Computed values

Task: estimate the r²SCAN+rVV10 result for the W(110)/Ti2N(110) (anti-rutile type) interface.
Answer: W_sep 3.69 J/m², work of adhesion (capped at twice the metal surface energy) 3.69 J/m², contact angle θ 93 degrees and equilibrium interfacial distance d_0 2.00 Å

Task: estimate the PET-OMat-S (machine-learned potential) result for Heusler Fe2SiV (external pressure of 7.5 GPa).
Answer: lowest q = 0 optical phonon frequency ν_opt (minus sign if imaginary) 248.4 cm^-1

Task: estimate the r²SCAN result for the (20-1) surface plane of AlAsGa2Te3 in Cm, #8.
Answer: E_surf 0.4 J/m²

Q: What does r²SCAN give for a Co_{Ag} center in orthorhombic AgAlO2 (substitution level 1/8) (remark: doubtful: the moment doesn't fit the electron count, so bands are partly filled on this k-mesh)?
A: The net spin magnetization integrated over the cell is 2.962 Bohr magnetons and the maximum atom-resolved spin moment is 2.549 Bohr magnetons.

Q: What does r²SCAN give for AlCo2GaGe2 in P21/c, #14 (m/n superlattice, m = 2, n = 2)?
A: The formation energy from the elements is -0.2 eV atom⁻¹.

Q: What does r²SCAN with HSE06 band edges give for a V_{In} center in Ga3InO6 in P-1, #2?
A: The zero-phonon line (ZPL) for electron capture at q = -2 is 1.00 eV, the E_rel (e⁻ capture at q = -2) is 0.99 eV, the average phonon energy ⟨ħω⟩ for electron trapping at a defect of charge -2 is 56 meV, the lower limit of the Huang-Rhys parameter for electron capture at q = -2 is 17.9 and the classical activation energy for non-radiative electron capture by a centre of charge -2 is 0.00 eV.

Task: estimate the r²SCAN+rVV10 result for GaSr2 in C2/m, #12.
Answer: elastic tensor component C44 18.9 GPa, elastic tensor component C55 14.1 GPa, elastic tensor component C66 8.6 GPa, elastic tensor component C15 2.5 GPa, elastic tensor component C25 -1.3 GPa and elastic tensor component C35 -1.2 GPa

Q: What does r²SCAN give for Cu6GaAl in Pmm2?
A: The reflectivity (450 nm) is 33 %, the reflectivity (550 nm) is 68 %, the reflectivity (633 nm) is 85 % and the reflectivity (650 nm) is 86 %.

Q: What does GLLB-SC give for antiperovskite HLi3Se ((111) plane strained biaxially by +1%, remaining dimensions unchanged)?
A: The theoretical lowest direct band-gap energy E_dir is 6.456 eV.

Task: estimate the r²SCAN result for BeFeY in Pnma, #62.
Answer: mass density 4.96 g/cc, cohesive energy per atom 4.12 eV atom⁻¹ and DOS at E_F 0.687 per eV per atom

Task: estimate the r²SCAN result for AuInPr in P-62m, #189.
Answer: formation energy from the elements -0.8 eV atom⁻¹

Task: estimate the r²SCAN + spin-orbit coupling result for Mn3Pd12W in P4/mmm, #123.
Answer: anisotropy constant K 0.60 MJ/m³, magnetocrystalline energy 0.30 meV per magnetic atom, magnetocrystalline anisotropy field μ₀H_A 2.2 T, magnetic hardness parameter √(K/(μ₀M_s²)) 1.25, theoretical maximum energy product 97 kJ/m³ and net spin magnetization 0.70 T

Q: What does r²SCAN give for AuGa4Pd3Y2 in P-4m2, #115?
A: The (ρλ)_max (worst transport axis) is 19.3 ×10⁻¹⁶ Ω m².

Task: estimate the r²SCAN result for Nb2GaC MAX phase in P63/mmc.
Answer: average linear thermal expansion coefficient at 300 K 6.9 ppm/°C, mean coefficient of linear thermal expansion from 300 to 1000 K 7.7 ppm/°C, direction-averaged linear thermal expansivity at 300 K from a full quasi-harmonic calculation 7.1 ppm/°C, electronic contribution to the CTE 0.1 ppm/°C, average Gruneisen parameter at 300 K 1.58 and (∂P/∂T)_V at 300 K 3.8 MPa/K

Q: What does HSE06 give for Mg3MoN4 in Pmn21, #31?
A: The hole Fermi surface complexity factor (HSE06) is 2.6, the smallest eigenvalue of the HSE06 hole effective mass tensor is 1.48 m_e, the largest eigenvalue of the HSE06 hole effective mass tensor is 2.73 m_e, the minimum vertical separation between the two highest valence bands near the VBM (HSE06) is 0.00 eV, the assured HSE06 complexity factor for holes is 1.0 and the assured hole density-of-states effective mass (HSE06) is 1.89 m_e.

Q: What does r²SCAN+rVV10 and r²SCAN give for AgLa3Se7Sn in P63, #173?
A: The electron polaron coupling constant α is 1.43, the E_b (electron polaron) is 33 meV, the polaron effective mass m*_p (electron) is 1.1 m_e, the hole Fröhlich parameter α_h is 1.31, the hole polaron stabilization energy is 30 meV and the polaron-renormalized hole effective mass is 0.80 m_e.